| Crystal | Space group | System | Functional | Computed bandgap energy [eV] |
|---|---|---|---|---|
| Si2H2Cl4 | P21/c | - | PBE0-1/3 | 7.22 |
| Al0.933V0.067Sb | F-43m | randomly mixed alloy | DFT-HSE06 | 1.14 |